First-principles data

Q: What does r²SCAN+rVV10, for the best-conducting or the mean polarisation give for Bi₅S₇ [#12]?
A: The Epl of the lowest plasmon mode (best-conducting or average polarization) is 1.32 eV.

Q: What does r²SCAN, for the best-conducting or the mean polarisation give for AlFeGe [#107] (remark: above a zero of ε1 at 0.72 eV that is too damped to count)?
A: The Epl of the lowest plasmon mode (best-conducting or average polarization) is 19.49 eV.

Task: estimate the r²SCAN, for the best-conducting or the mean polarisation result for Sc₃NCl₃ [#214] (wavelength: 1000, thickness: 10) (remark: above a zero of ε1 at 1.01 eV that is too damped to count).
Answer: Epl of the lowest plasmon mode (best-conducting or average polarization) 19.97 eV

Q: What does r²SCAN+rVV10, for the best-conducting or the mean polarisation give for In₄Ni₂Dy₅ [#55] (remark: above a zero of ε1 at 1.23 eV that is too damped to count)?
A: The Epl of the lowest plasmon mode (best-conducting or average polarization) is 13.32 eV.

Q: What does r²SCAN, for the best-conducting or the mean polarisation give for Zn₃Sr₂Ge [#25] (wavelength: 633, thickness: 10) (remark: above a zero of ε1 at 0.97 eV that is too damped to count)?
A: The Epl of the lowest plasmon mode (best-conducting or average polarization) is 2.76 eV.

Q: What does r²SCAN+rVV10, for the best-conducting or the mean polarisation give for CuS₂ [#58]?
A: The Epl of the lowest plasmon mode (best-conducting or average polarization) is 2.12 eV.

Q: What does r²SCAN, for the best-conducting or the mean polarisation give for AlNiSi [#64] (remark: above a zero of ε1 at 1.80 eV that is too damped to count)?
A: The Epl of the lowest plasmon mode (best-conducting or average polarization) is 18.61 eV.

Task: estimate the r²SCAN, for the best-conducting or the mean polarisation result for VTe₂ [#164] (remark: above a zero of ε1 at 0.30 eV that is too damped to count).
Answer: Epl of the lowest plasmon mode (best-conducting or average polarization) 18.08 eV

Q: What does r²SCAN, for the best-conducting or the mean polarisation give for La4Tl3 [I4/mmm] (remark: above a zero of ε1 at 0.57 eV that is too damped to count)?
A: The Epl of the lowest plasmon mode (best-conducting or average polarization) is 10.45 eV.

Task: estimate the r²SCAN, for the best-conducting or the mean polarisation result for In₆Pt₂Ni [#139].
Answer: Epl of the lowest plasmon mode (best-conducting or average polarization) 12.81 eV